Computed values

According to PBEsol, from the optical spectrum, HfNi12Zn3 in Im-3m (wavelength: 633, thickness: 10) has an intraband plasma frequency of 3.78 eV.
According to r2SCAN, from the optical spectrum, LiPdTe2 in R-3m has an intraband plasma frequency of 4.15 eV.